Calculated properties

Formula & Space group & System & Method & Computed energy band gap [eV] \\
\hline
CoTi6Zn5 & Immm, #71 & - & DFT (r2SCAN) & 0.00 \\
LaAuOSe & Cmme & - & hybrid DFT (HSE06) & 1.59 \\
Ca5O6Sr & C2/m, #12 & - & M05 & 6.42 \\
GeN4SiZr & Imma, #74 & +1% biaxial strain in (001), no Poisson relaxation & hybrid DFT (HSE06) & 1.59 \\